| Compound | Space group | Functional | Lattice vibrational free energy at 50 K [meV/atom] | Lattice vibrational free energy at 100 K [meV/atom] | Lattice vibrational free energy at 200 K [meV/atom] | Lattice vibrational free energy at 298 K [meV/atom] | Lattice vibrational free energy at 600 K [meV/atom] | Lattice vibrational free energy at 1000 K [meV/atom] |
|---|---|---|---|---|---|---|---|---|
| Ba2CuGaS4 | P21/m | r2SCAN | 29 | 24 | 3 | -30 | -173 | -422 |